Simulation summary

HSE06 gives the vacancy–P complex (V_O–P_Ge) in hexagonal germanium(IV) oxide (remark: P_Ge–v_O(+3) has rearranged away from the named sites; P_Ge–v_O(+3) may not be converged; shallow levels aren't counted) a highest stable charge state q_max of 3 e.

HSE06 gives the Ga–P complex (Ga_i–P_N) in wurtzite gallium mononitride [P63mc, #186] (remark: shallow levels aren't counted) a highest stable charge state q_max of 3 e and a lowest stable q of 1 e.

HSE06 predicts that Mg replacing Sn in rutile tin(IV) oxide [P42/mnm, #136] (remark: the host may rearrange around Mg_Sn(+1); shallow levels aren't counted) has a highest stable charge state q_max of 1 e.

HSE06 predicts that the Ti–P complex (Ti_Hf–P_Si) in HfSiO4 (hafnium(IV) silicate) [I41/amd, #141] (remark: shallow levels aren't counted) has a highest stable charge state q_max of 1 e.

HSE06 gives the N–As complex (N_i–As_Si) in c-elemental silicon (remark: shallow levels aren't counted) a highest stable charge state q_max of 2 e and a lowest stable q of 0 e.

HSE06 gives the Y–Ta complex (Y_Hf–Ta_Hf) in HfZrO4 (hafnium zirconate) [Pc, #7] (ordered alloy structure) (remark: shallow levels aren't counted) a highest stable charge state q_max of 1 e.

HSE06 gives the H–N complex (H_i–N_O) in InGaZnO4 (indium gallium zinc oxide) [P2/m, #10] (ordered alloy structure) (remark: N_O–H_i(+5) may not be converged; shallow levels aren't counted) a highest stable charge state q_max of 5 e.

HSE06 predicts that the P–P complex (P_Si–P_Ge) in zinc-blende SiGe (ordered alloy structure) (remark: P_Ge–P_Si(+2) can rearrange into a lower defect; P_Ge–P_Si can rearrange into a lower defect; shallow levels aren't counted) has a highest stable charge state q_max of 2 e.

HSE06 gives the N–C complex (N_C–C_Si) in 3C-carborundum (remark: shallow levels aren't counted) a highest stable charge state q_max of 1 e and a lowest stable q of 0 e.

HSE06 gives Ti on Ga's site next to interstitial H in β-Ga2O3 [C2/m] (remark: shallow levels aren't counted) a highest stable charge state q_max of 2 e and a lowest stable q of 1 e.

HSE06 gives Sr on Hf's site next to Sr on Hf's site in monoclinic HfO2 [P21/c] (remark: the host may rearrange around Sr_Hf–Sr_Hf(+1); a lower state of Sr_Hf–Sr_Hf(+1) may be missing; shallow levels aren't counted) a highest stable charge state q_max of 1 e.

HSE06 gives the N–B complex (N_O–B_Mg) in B1 magnesium monoxide (remark: B_Mg–N_O(+4) has rearranged away from the named sites; B_Mg–N_O(+4) may not be converged; shallow levels aren't counted) a highest stable charge state q_max of 4 e.

HSE06 gives the vacancy–Se complex (V_Mo–Se_S) in 2H-moly disulfide [P63/mmc, #194] (remark: shallow levels aren't counted) a highest stable charge state q_max of 0 e.

HSE06 predicts that N on Se's site next to Nb on W's site in 2H-WSe2 [P63/mmc] (remark: shallow levels aren't counted) has a highest stable charge state q_max of 0 e and a lowest stable q of -2 e.

HSE06 predicts that the vacancy–C complex (V_N–C_N) in 2H-aluminium nitride (remark: shallow levels aren't counted) has a highest stable charge state q_max of 3 e and a lowest stable q of -2 e.

HSE06 gives the H–H complex (H_i–H_i) in α-aluminum(III) oxide [R-3c, #167] (remark: a lower state of H_i–H_i(+3) may be missing; shallow levels aren't counted) a highest stable charge state q_max of 3 e.